First-principles data

Compound & Space group & Case & Theory & Remark & Result \\
\hline
sapphire (aluminum oxide) & - & missing Al atom paired with a H interstitial defect & HSE & the host may rearrange around v_Al–H_i(-4); v_Al–H_i(-4) may not be converged & (-2/-4) CTL above the VBM 7.22 eV; (-2/-4) CTL below the CBM 0.89 eV \\
BaCrCoP$_2$ & I$\bar{4}$m2, #119 & - & r²SCAN & - & C11 131 GPa; C12 24.5 GPa; C13 42.9 GPa; C33 94.8 GPa; C44 40.6 GPa; C66 59.8 GPa \\
Cs$_2$Zn$_3$S$_4$ & Ibam, #72 & - & r²SCAN+rVV10 & - & high-frequency edge of the phonon DOS 336 1/cm; DOS-weighted average phonon frequency ω$_{av}$ 165 1/cm; Debye temperature from the mean phonon frequency 317 K; largest phonon DOS gap 26 1/cm; energy of zero-point lattice vibrations 30.7 meV/atom; isochoric specific heat capacity (298 K) 0.355 J/(g K) \\
YOBr/Bi$_2$Se$_3$ bilayer & - & - & r²SCAN+rVV10 with HSE06 band edges & - & ΔE$_c$ (top layer relative to the bottom layer) 3.26 eV \\